[HSE06+D3] OsHCl₆ in C2/m, monoclinic (remark: another spin order may be lower): net moment = 3.00 μB/formula unit